Simulation summary

triclinic Rb<sub>2</sub>Hf<sub>2</sub>SnO<sub>7</sub> [P-1, no. 2]; r²SCAN; cell volume: 415.9 Å³; number of formula units Z: 2
trigonal Y<sub>6</sub>In<sub>2</sub>O [P-3m1, no. 164]; r²SCAN; unit cell volume (Z = 1): 227.7 Å³
CrW2O6 [P42/mnm]; r²SCAN+U; volume of the conventional unit cell (Z = 2): 198.5 Å³; volume per atom: 11.03 Å³
trigonal MnFeCoNi [P3m1, no. 156]; PET-OMat-S (machine-learned potential); unit cell volume: 41.90 Å³; number of formula units Z: 1
tetragonal NaLiSrSiO<sub>4</sub> [I-4, no. 82]; LDA; unit cell volume: 182.7 Å³; number of atoms in the cell: 16
hexagonal Ti<sub>3</sub>AlSi<sub>2</sub> [P6<sub>3</sub>/mmc, no. 194]; PET-MAD-S 1.6 (machine-learned potential); unit-cell volume (12 atoms): 204.0 Å³; volume per atom: 17.00 Å³
Nb2PdPt5 [C222]; PBEsol; unit cell volume: 245.0 Å³; number of formula units Z: 2
monoclinic ZrO<sub>2</sub> [C2/m, no. 12]; r²SCAN; cell volume (Z = 8): 357.1 Å³